Computed values

crystal; space group; case; functional; remark; result; measured
Sr2SnO4; P42/ncm; -; r²SCAN; -; "% change in a per 1% change in cell volume 0.38; Δc/c (%) per 1% ΔV/V 0.24"; -
Au5Ca; F-43m; -; r²SCAN; -; "Tc with μ* = 0.10 0.73 K; Tc with μ* = 0.16 0.25 K"; -
B2Mg3O8Pt; C2/m; conduction electrons; r2SCAN + SOC; The electrons are so heavy that they may hop rather than move in bands, which the calculation assumes; "900 K Seebeck coefficient when doped to 1e+18 carriers per cubic centimeter -855 uV/K; 900 K Seebeck coefficient when doped to 1e+19 carriers per cubic centimeter -657 uV/K; 900 K Seebeck coefficient when doped to 1e+20 carriers per cubic centimeter -458 uV/K; 900 K Seebeck coefficient when doped to 1e+21 carriers per cubic centimeter -256 uV/K"; -
Pd2Si; P-62m; -; MS-B86bl; -; E_form -0.7 eV atom⁻¹; formation enthalpy = -240.2 kJ/mol
N2SSbZr4; P-6m2; -; r²SCAN; -; "volume-normalized absorption cross section of a small nanosphere in water (400–700 nm) 18 μm²/μm³; volume-normalized absorption cross section of a small nanosphere in water (700–1350 nm) 4.4 μm²/μm³"; -
AgGaHg2Te4(001) slab; I-42m; -; r2SCAN+rVV10; -; surface ionization potential 5.2 eV; -
Al2GaHf3NiRu2; Amm2; -; r²SCAN; -; bulk resistivity times mean free path along the axis where the product is largest 31.8 ×10⁻¹⁶ Ω m²; -
Sr2InAlS5; Cmc21; -; r²SCAN; -; me* 0.42 m₀; -
Ho3O3Sb; C2/m; -; r2SCAN shifted to the HSE06 gap; 4f levels left out; "calculated E_onset − Eg 0.73 eV; E_onset (direct absorption, α = 10/μm) 1.78 eV; 589 nm absorption coefficient due to k-conserving transitions 12 per μm; ideal solar cell efficiency η (thickness L = 0.5 μm, direct absorption) 14.0 %"; -
AlCrTe4; P2/m; -; r2SCAN+rVV10; -; bulk resistivity times mean free path along the axis where the product is largest 33.6 ×10⁻¹⁶ Ω m²; -
LaPS4; P2_1/m; -; r2SCAN+rVV10; -; "number of electrons in occupied 5d states per La atom 1.7; number of electrons in occupied 4f states per La atom 0.2; lanthanum 4f band centre (filled states only, valence band top at zero) -1.21 eV; number of electrons in occupied 3p states per P atom 2.8; number of electrons in occupied 3p states per S atom 4.5; sulfur 3p band centre (filled states only, valence band top at zero) -2.14 eV"; -
BeLiN; P2_1/c; vacancy on the N sublattice, in the growth regime where the defect forms most readily; r2SCAN with HSE06 band edges; -; "formation energy at the VBM for charge state +3 -2.10 eV; formation energy at the VBM for charge state +2 -1.88 eV; formation energy at the VBM for charge state +1 -0.95 eV; formation energy at the VBM for charge state 0 2.25 eV; formation energy at the VBM for charge state -1 6.14 eV"; -